Computed values

With r2SCAN, we obtain for Ga occupying the Si site at the SiO$_2$/Si(111) boundary, graded model (0.49×10¹⁴/cm²) (remark: an idealized interface; this method failed its lab check) an impurity energy at the interface relative to the Si interior of -0.01 eV.
Calculations on As in place of Si at the interface of C49-TiSi2(021) on Si(110) (0.6×10¹⁴ per cm²) with r2SCAN (remark: the contact is strongly strained; the reference site may not be converged; an idealized interface; this method failed its lab check) yield an impurity energy at the interface relative to the Si interior of -1.11 eV and an E$_{interface}$ − E$_{bulk}$(C49-TiSi$_2$) of the dopant of -0.94 eV.
Calculations on Cu_i at the Ge/Si(110) heterointerface (1.59×10¹⁴/cm²) with HSE06 (remark: another sort of site lies lower) yield an impurity energy at the interface relative to the Si interior of 0.04 eV, an impurity energy at the interface relative to the Ge interior of -0.27 eV and an E(impurity in Ge) − E(impurity in Si) of 0.30 eV.
Calculations on Si-site Bi at the interface of TiSi$_2$(111) (C54 structure) with silicon (001) (1.12×10¹⁴/cm²) with HSE06 (remark: an idealized interface; the same calculation in r2SCAN failed its lab check) yield an impurity energy at the interface relative to the Si interior of -1.10 eV, a dopant segregation energy, C54 TiSi$_2$ bulk to interface of -1.74 eV, a ΔE(Si → C54-TiSi$_2$) for the dopant, bulk to bulk of 0.63 eV and an n-SBH shift relative to the undoped interface of -0.01 eV.
Calculations on N_Si substitutional defect at the Si(110)-SiO$_2$ interface, abrupt-interface model (1.59×10¹⁴/cm²) with r2SCAN (remark: another sort of site lies lower; an idealized interface; this method failed its lab check) yield an impurity energy at the interface relative to the Si interior of -2.19 eV and an upward shift of the SiO$_2$ band edges relative to silicon caused by the dopant of -0.16 eV.
Calculations on Si in place of Ga at the interface of Pt(001) on GaAs(001) (1.56×10¹⁴ per cm²) with HSE06 (remark: the reference site may not be converged; a lone dopant may differ; an idealized interface; the same calculation in r2SCAN failed its lab check on Si and Ge) yield an interfacial segregation energy relative to bulk GaAs of -1.93 eV.
With HSE06, we obtain for Ga- or In-site Fe at the In$_{0.25}$Ga$_{0.75}$N-on-GaN(0001) interface (2.85×10¹⁴/cm²) (remark: a nearly equal site gives another shift) an interfacial segregation energy relative to bulk GaN of -0.05 eV, an interfacial segregation energy relative to bulk In$_{0.25}$Ga$_{0.75}$N of 0.02 eV, a partition energy E$_{part}$ (in In$_{0.25}$Ga$_{0.75}$N − in GaN) of -0.07 eV and a shift of the VBO and CBO (In$_{0.25}$Ga$_{0.75}$N − GaN) of -0.03 eV.
Calculations on Al substituting for Si at the SiO$_2$/4H-SiC(0001) interface (1.74×10¹⁴/cm²) with r2SCAN (remark: an idealized interface; this method failed its lab check) yield a segregation energy E$_{seg}$ referenced to 4H-SiC bulk (negative = favors interface) of -0.51 eV.